Sn3S2Br2 (space group C2/m) | r2SCAN+rVV10 shifted to the HSE06 gap | computed optical absorption onset relative to Eg 0.47 eV | photon energy at which the direct absorption coefficient reaches 10 μm⁻¹ 2.47 eV | absorption coefficient at 589 nm from direct transitions 2.9 per μm | theoretical maximum power conversion efficiency of a 0.5 μm thick solar cell from direct absorption 18.4 %
21R-carborundum (space group R3m, #160), ε_[1-100] = +3.6%, uniaxial | DFT (PBEsol) | lowest ω_opt(Γ) (< 0 if imaginary) 120.5 cm-1 | mean high-frequency relative permittivity 7.265 | n_avg (long-wavelength limit, mean over directions) 2.695 [measured: unstrained SiC (phase not stated): refractive index = 2.6 (at 1550 nm); unstrained SiC (α): electronic permittivity = 6.7 (from n squared)]
CSnTaTi (space group P-6m2, #187) | DFT (r2SCAN) | unscreened Drude plasma energy 4.85 eV | minimum unscreened plasma energy over polarizations 2.97 eV | lowest plasmon energy ħω_pl 18.71 eV | absorptance averaged over the solar spectrum in the opaque limit 43 % | T_lum (film thickness 10 nm) 30 % | spectral width of the hyperbolic regime 0.00 eV
F14In2LuSc3 (space group Imm2, #44) | HSE06+BSE | 589 nm reflectivity 8.020 % | real refractive index (589 nm) 1.790